First-principles data

formula & symmetry & theory & cell volume (28 atoms) [Å³] & volume per atom [Å³] \\
\hline
CoZn2Al4 & Cmcm & r2SCAN meta-GGA & 397.6 & 14.20 \\